Calculated properties

Within Stillinger-Weber (force field), Hg2Zn3Te5 (R3m) is found to have an elastic tensor component C44 of 14.47 GPa, a Poisson's ratio (Voigt–Reuss–Hill average) of 0.338, an isotropic aggregate V_P of 3.275 km s⁻¹, a transverse wave speed c_T in a polycrystalline solid of 1.621 km s⁻¹ and an elastic Debye temperature θ_D of 173.6 K.

Within PBEsol, KAg3HfSe4 (P-43m, No. 215) is found to have an elastic tensor component C44 of 0.52 GPa and a Poisson's ratio (Voigt–Reuss–Hill average) of 0.455.